[DFT-PBEsol] rutile NiF2 (P42/mnm): unit-cell volume (6 atoms) = 65.20 Å³, volume per atom = 10.87 Å³
[DFT (LDA)] BN (P-6m2): unit-cell volume (4 atoms) = 34.86 Å³
[GAM] orthorhombic Ag₂GeSe₂Te (Imm2): unit-cell volume = 369.0 Å³, number of formula units Z = 2
[r2SCAN+rVV10] triclinic C₂₂H₂₄Cl₂Cu₂F₂N₄O₁₂ (P-1): unit-cell volume (Z = 1) = 629.7 Å³, volume per atom = 9.260 Å³